Calculations on HfPd6Ge in P4/mmm with r²SCAN yield a unit-cell volume of 122.5 Å³ and a number of atoms in the cell of 8.